Formula & Space group & Theory & Result \\
\hline
HfSn$_{2}$Se$_{4}$ & R$\bar{3}$m, no. 166 & r2SCAN+rVV10 & volume of the conventional unit cell (hexagonal axes) 593.0 Å³; number of formula units Z 3 \\
Li$_{2}$TaNbO$_{6}$ & R3, no. 146 & SevenNet-0 (machine-learned potential) & unit cell volume (hexagonal axes) 329.7 Å³; number of formula units Z 3 \\
alpha-calcium tetraborate & - & PET-OMat (a learned potential that was trained on PBE), at its own relaxed structure and not DFT's & unit cell volume (Z = 8) 990.7 Å³ \\
ScTiN & Pnma, no. 62 & r2SCAN & unit cell volume (Z = 4) 171.0 Å³; volume per atom 14.25 Å³ \\
SnSi$_{3}$ & R$\bar{3}$m, no. 166 & BLYP & unit-cell volume (hexagonal axes) 616.5 Å³; number of formula units Z 6 \\
ordered Ba$_{2}$Sb$_{0.75}$P$_{0.25}$ & Amm2, no. 38 & PET-MAD-S 1.6 (machine-learned potential) & volume of the conventional unit cell 982.3 Å³; number of atoms in the cell 24 \\
tantalum disilicide & I4/mmm, no. 139 & PBE & cell volume 88.84 Å³; number of formula units Z 2 \\
rock salt tantalum(IV) carbide & Fm$\bar{3}$m, no. 225 & PBE & cell volume V (8 atoms) 89.69 Å³ \\
MnKCs$_2$O$_4$ & P2$_1$/m & r2SCAN+U & unit-cell volume 341.4 Å³; number of formula units Z 2 \\
Pd$_{2}$HfGa & Fm$\bar{3}$m, no. 225 & BLYP & unit-cell volume 279.4 Å³; number of atoms in the cell 16; volume per atom 17.46 Å³ \\
Mg$_{2}$ZnAs$_{2}$ & P3m1, no. 156 & WC & unit-cell volume (5 atoms) 99.91 Å³; volume per atom 19.98 Å³ \\
InBN2 & P3m1 & SevenNet-l3i5 (machine-learned potential) & unit cell volume 43.25 Å³; number of atoms in the cell 4 \\
TiTaWN$_{3}$ & Pm, no. 6 & PBEsol & conventional cell volume 120.5 Å³; number of atoms in the cell 12 \\
BAl2InN3P & Amm2 & PET-OMat-S (machine-learned potential) & volume of the conventional unit cell (Z = 2) 200.3 Å³ \\
gallium(III) antimonide & Pm$\bar{3}$m, no. 221 & MACE-MPA-0 (machine-learned potential) & cell volume (2 atoms) 46.03 Å³ \\
ordered In$_{0.75}$Ga$_{0.25}$Sb$_{0.25}$As$_{0.75}$ & Amm2, no. 38 & SevenNet-0 (machine-learned potential) & unit cell volume 475.7 Å³; number of atoms in the cell 16 \\